DFT results

[r2SCAN+rVV10] NaI(100) [Fm-3m] covered by Mg(10-10) [P63/mmc] (remark: this method failed a lab check: work of separation): separation work = 0.237 J m-2
[r2SCAN+rVV10] Pnna GeAsSe(001) on I41/a ZrGeO4(001): separation work = 0.422 J m-2, minimum interfacial distance = 3.12 angstrom, interfacial dipole = -0.553 eV
[r2SCAN+rVV10] Fm-3m Pt(100) on C2/m CuAl(001): separation work = 5.70 J m-2, minimum interfacial distance = 2.43 angstrom, work function of the film minus that of the substrate = 1.74 eV
[r2SCAN+rVV10] Zr(10-10) [P63/mmc] covered by PaN(100) [Fm-3m]: separation work = 3.16 J m-2, minimum interfacial distance = 2.26 angstrom, work function of the film minus that of the substrate = -1.17 eV
[r2SCAN+rVV10] P6/mmm HfB2(10-11) on R-3c ZnCO3(10-14) (remark: this method failed a lab check: work of separation): separation work = 1.10 J m-2
[r2SCAN+rVV10] Si(100) [Fd-3m] covered by RbHgF3(110) [Pm-3m], coincidence cell 4: separation work = 2.23 J m-2, minimum interfacial distance = 1.63 angstrom, interfacial dipole = 0.646 eV
[r2SCAN+rVV10] Sr2SnS4(010) [Ama2] covered by TiO2(101) [I41/amd], coincidence cell 2: separation work = 0.652 J m-2, minimum interfacial distance = 2.43 angstrom, interfacial dipole = 1.13 eV
[r2SCAN+rVV10] Ti2AlC(0001) [P63/mmc] covered by Co2MnSi(111) [Fm-3m]: separation work = 4.66 J m-2, minimum interfacial distance = 2.35 angstrom, work function of the film minus that of the substrate = -0.179 eV